* rhombohedral CsGeCl3 [#160]: LDA unit cell volume (hexagonal axes, 15 atoms) 410.7 Å³
* orthorhombic Ba2HgS5 [#62]: vdW-DF-cx unit cell volume 855.7 Å³, number of formula units Z 4
* HfReSi [P-62m]: r²SCAN unit-cell volume 140.8 Å³, number of atoms in the cell 9, volume per atom 15.65 Å³
* orthorhombic Cd2Hg3Se2Te3 [#44]: MACE-MPA-0 (machine-learned potential) unit cell volume 687.8 Å³, number of atoms in the cell 20
* orthorhombic CaPb2Se3 [#71]: r²SCAN volume of the conventional unit cell 342.8 Å³, number of atoms in the cell 12
* monoclinic RbMgBO3 [#14]: r²SCAN volume of the conventional unit cell 360.2 Å³, number of atoms in the cell 24, volume per atom 15.01 Å³
* tetragonal Sr2ZrTiO6 [#99]: r2SCAN+rVV10 cell volume 130.8 Å³, number of atoms in the cell 10, volume per atom 13.08 Å³
* monoclinic Fe2CoMn3 [#10]: GGA-PBEsol (remark: not the ground state; doubtful) cell volume (Z = 1) 60.36 Å³
* orthorhombic NbNi2As3 [#59]: r2SCAN+rVV10 unit-cell volume 175.2 Å³, number of formula units Z 2
* tetragonal CaIr2In2 [#139]: vdW-DF-C09 unit cell volume 215.6 Å³, number of atoms in the cell 10
* tetragonal TiZrGe [#129]: PET-OMat-S (machine-learned potential) volume of the conventional unit cell 112.1 Å³, number of atoms in the cell 6
* triclinic Sc31As10S30 [#2]: r2SCAN+rVV10 volume of the unit cell (71 atoms) 1478 Å³
* hexagonal WNbCSn [#187]: r2SCAN+SOC unit cell volume (Z = 2) 122.7 Å³, volume per atom 15.34 Å³
* Ca5Mg [P-6m2]: HSE volume of the conventional unit cell (6 atoms) 245.9 Å³, volume per atom 40.98 Å³
* rhombohedral Y3Se2 [#167]: GGA-PBEsol volume of the unit cell (hexagonal axes) 789.6 Å³, number of atoms in the cell 30, volume per atom 26.32 Å³
* trigonal InGa3Al2P6 [#156]: BLYP cell volume (Z = 1) 273.4 Å³
* pyrite-type SiAs2 [#205]: revTPSS conventional cell volume (Z = 4) 217.1 Å³
* trigonal Sr2CaP2 [#164]: LAK cell volume V (Z = 2) 307.1 Å³
* Sc6AsS4 [Cmcm]: r²SCAN cell volume 816.2 Å³, number of atoms in the cell 44, volume per atom 18.55 Å³
* tetragonal ErRu2P2 [#139]: r²SCAN conventional cell volume (10 atoms) 152.9 Å³, volume per atom 15.29 Å³
* tetragonal HfTi2AlB [#123]: HSEsol unit cell volume 80.55 Å³, number of atoms in the cell 5
* rhombohedral CoNiSi2As2 [#160]: PET-OMat-S (machine-learned potential) (remark: doubtful: it relaxed to a cell whose proportions differ from the given one's by over 8%) unit cell volume (hexagonal axes, 18 atoms) 267.9 Å³, volume per atom 14.88 Å³
* CsY3Ga2Te4 [P2/m]: r2SCAN+rVV10 cell volume 720.0 Å³, number of atoms in the cell 20
* trigonal As2O3 [#164]: PBE+D3(BJ) cell volume 58.54 Å³, number of atoms in the cell 5
* monoclinic Na2HfO3 [#12]: r²SCAN unit-cell volume 293.5 Å³, number of formula units Z 4
* tetragonal TaV2Mo5 [#139]: r²SCAN volume of the conventional unit cell (Z = 2) 243.9 Å³
* tetragonal MgVNi2 [#123]: r²SCAN unit cell volume 53.24 Å³, number of formula units Z 1, volume per atom 13.31 Å³
* rhombohedral K2ClBr [#166]: PET-OMat-S (machine-learned potential) conventional cell volume (hexagonal axes) 421.2 Å³, number of atoms in the cell 12
* SnGeSSe [P3m1]: GGA-PBEsol unit-cell volume 95.16 Å³, number of formula units Z 1
* Zn8Se5Te3 [P3m1]: Stillinger-Weber (force field) volume of the unit cell (16 atoms) 399.0 Å³
* monoclinic Al2In3P3Sb2 [#8]: GGA-PBE unit cell volume 559.0 Å³, number of formula units Z 2
* monoclinic Ba2V4Te3O18 [#15]: vdW-DF-cx unit cell volume (108 atoms) 1597 Å³